At the DFT (r2SCAN) level, Sr$_3$CuPtO$_6$ (C2/c, No. 15) shows a separation of the two highest valence bands in the VBM spin channel of 0.00 eV.